With r2SCAN+rVV10+SOC, we obtain for SnPbSi2Te6 in P312 a unit-cell volume (Z = 1) of 326.3 Å³.